DFT results

A (112̄0)-oriented surface of Ti₆GaN (R3̄) (11.5 Å thin film) was studied in r2SCAN, where its mean distance to the nearest neighbour equals 2.128 Å, its distance between the film's outermost nuclei equals 10.59 Å and its shortest distance between two atoms equals 1.947 Å.

Within r²SCAN+rVV10, BaAu2S2 (I41/amd) is found to have a mean on site force constant (Ba) of 63 N/m, a mean on site force constant (Au) of 121 N/m and a mean on site force constant (S) of 149 N/m.

Within r²SCAN+rVV10, Sr4OBr6 (P63mc) (at 300 K) is found to have a lattice thermal conductivity within one 100 nm grain (a) of 0.70 W/(m K), a lattice thermal conductivity within one 100 nm grain (b) of 0.70 W/(m K) and a lattice thermal conductivity within one 100 nm grain (c) of 0.72 W/(m K).

TaRhNiCu (I4̄m2) was studied in r2SCAN, where its density of states within about 0.4 eV of the Fermi level equals 0.429 states/eV per atom.

NaGeTaO₅ (C2/c) was studied in r2SCAN, where its elastic constant (C44) equals 39.5 GPa, its elastic constant (C55) equals 96.5 GPa, its elastic constant (C66) equals 49.2 GPa, its elastic constant (C15) equals 23.8 GPa, its elastic constant (C25) equals 20.2 GPa and its elastic constant (C35) equals -31.2 GPa.

Within PBEsol+DMFT, Rb₂MnH₄ (I4/mmm) (remark: not the ground state) is found to have a largest lasting moment of a d shell in the paramagnet of 3.721 μB and a largest instantaneous moment of a d shell of 3.823 μB.

Within r2SCAN, LaHfIr (P4/nmm) is found to have a nearest neighbours (Hf–Ir) of 2.69 Å and a nearest neighbours (La–Ir) of 2.88 Å.

SrV4O9 (P4/n) was studied in r²SCAN+U, where its electron mass (in the ab plane) equals 6.3 m_e.

Within HSE06, ordered Hg₀.₅Zn₀.₅F₂ (Cmc2₁) is found to have a calculated band gap of 3.75 eV.

Within GFN1-xTB (tight binding), Bi4STe5 (Cm) is found to have a shear modulus (Hill average) of 23.55 GPa, a Young's modulus (Hill average) of 62.44 GPa and a Poisson's ratio (Hill average) of 0.326.

Within HSE06, BaMnNiAs₂ (I4̄m2) (UUD spin structure) is found to have a net magnetic moment of 0.20 μB per atom.

Within r²SCAN+U, MgNiCrO(PO₄)₂ (Pnma) is found to have a formation energy of -2.35 eV per atom.

BaMg₅Au₃ (Cmcm) was studied in r2SCAN, where its states at Fermi level with spin-orbit coupling equals 0.51 per eV per atom.

La₂Rh₃Ir₃B₄ (P2/m) was studied in r2SCAN, where its calculated band gap with spin-orbit coupling equals 0.00 eV.

Within r2SCAN, Y₆Zn₂₃ (Fm3̄m) is found to have an interband ε2 (3 eV) of 19 and an interband ε2 (5 eV) of 6.0.

MgLaAgPb₂ (I4̄m2) was studied in TPSS, where its formation energy equals -0.26 eV per atom.

CsScP2Se6 (P312) was studied in r²SCAN+rVV10, where its formation energy equals -0.87 eV per atom.

Within r²SCAN+rVV10, La₂Zr₂O₇(110) with a PrMg₂(110) overlayer (remark: this method failed a lab check: work of separation) is found to have a work of separation of 1.00 J/m².

Ra₂GeTe₂Se₂ (P2₁/m) was studied in r²SCAN+rVV10, where its field gradient Vzz (Ge) equals 1.68 ×10²¹ V/m², its field gradient's asymmetry (Ge) equals 0.63, its quadrupole coupling size (Ge) equals 7.98 MHz, its highest NQR line (Ge) equals 1.29 MHz, its field gradient Vzz (Se) equals 32.7 ×10²¹ V/m² and its field gradient's asymmetry (Se) equals 0.03.

Within r²SCAN+U, Mn₃SnO₈ (P2) is found to have a mean electron effective mass of 1.60 electron masses.

Sb3As2 (R-3m) was studied in r²SCAN+rVV10, where its mean Bader charge (Sb) equals 0.25 e and its mean Bader charge (As) equals -0.38 e.

Within HSE06, Ga₅Al₂P₃Sb₄ (R3m) (6 GPa) is found to have a calculated smallest direct gap of 0.283 eV.

Within r²SCAN+rVV10, selenium (C222₁) is found to have a mean Bader charge (Se) of 0.00 e.

Within r²SCAN with HSE06 band edges, a Be monovacancy (VBe) in Be₂GeSiP₄ (I4̄) (Wyckoff position 2c at (0, 0.5, 0.25), growth conditions giving the defect its lowest formation energy) (remark: further charges may be stable) is found to have a formation energy with Fermi level in mid gap of 2.48 eV.